We ran r2SCAN on GaAl2N2Sb (space group I-4m2) and found that its product of resistivity and electron mean free path along the c direction is 24.76 10⁻¹⁶ Ω m².
When WRu<sub>2</sub>Cu (space group P4/mmm) (same cell size and shape as WPt<sub>2</sub>Cu) is calculated with PBEsol, the product of resistivity and electron mean free path along the c direction is 8.064 10⁻¹⁶ Ω m².
We ran r2SCAN on MoAl<sub>4</sub> (space group R-3m) and found that its product of resistivity and electron mean free path along the c direction is 13.83 10⁻¹⁶ Ω m².